Task: estimate the PET-OMat-S (machine-learned potential) result for CuNb in P2/m.
Answer: lowest optical phonon frequency at Γ (imaginary shown as negative) 41.81 cm-1

Q: What does DFT-HSE06 give for HfScN in P3m1?
A: The lowest optical phonon frequency at Γ (imaginary shown as negative) is 174.0 cm-1.

Q: What does DFT-r2SCAN give for Sn₃ZrO₈ in Pmmm?
A: The lowest optical phonon frequency at Γ (imaginary shown as negative) is 76.66 cm-1, the direction-averaged lattice contribution to the thermal conductivity at 300 K is 32.01 W/(m·K) and the mean κ_lat of the monoisotopic crystal at T = 300 K is 33.23 W/(m·K).

Task: estimate the DFT-r2SCAN result for TaRbSCl₄ in C2.
Answer: lowest optical phonon frequency at Γ (imaginary shown as negative) 45.24 cm-1, direction-averaged optical dielectric constant 3.223 and orientationally averaged refractive index in the long-wavelength limit 1.795

Task: estimate the DFT-PBEsol result for SnHgPbMgTe₄ in P2/m (remark: doubtful: differences from other cells or methods may come from unequal k-meshes, smearings or other settings).
Answer: lowest optical phonon frequency at Γ (imaginary shown as negative) 20.79 cm-1

Q: What does DFT (LDA) give for CdCuAgSiTe₄ in I4̄?
A: The lowest optical phonon frequency at Γ (imaginary shown as negative) is 35.54 cm-1.

Task: estimate the DFT-PBEsol result for Zn4Si3GeN8 in P1 (at 3 GPa).
Answer: lowest optical phonon frequency at Γ (imaginary shown as negative) 136.9 cm-1, direction-averaged optical dielectric constant 5.338 and orientationally averaged refractive index in the long-wavelength limit 2.310

Task: estimate the DFT-PBEsol result for AlB2-type CaSi₂.
Answer: lowest optical phonon frequency at Γ (imaginary shown as negative) 47.77 cm-1

Task: estimate the DFT-PBEsol result for Th3P4-type Zr₃N₄ (+0.5% biaxial strain in the (110) plane).
Answer: lowest optical phonon frequency at Γ (imaginary shown as negative) 136.3 cm-1

Task: estimate the DFT-r2SCAN result for WMoSc₂Mg₂O₈ in C2/m (at 15 GPa) (remark: not the ground state).
Answer: lowest optical phonon frequency at Γ (imaginary shown as negative) -307.6 cm-1

Task: estimate the DFT-r2SCAN result for Fe₃UB₂ in P6/mmm (+4.5% biaxial strain in the (0001) plane).
Answer: lowest optical phonon frequency at Γ (imaginary shown as negative) 50.78 cm-1

Task: estimate the PET-OMat-S (machine-learned potential) result for CdAlSbSe in R3m.
Answer: lowest optical phonon frequency at Γ (imaginary shown as negative) 40.48 cm-1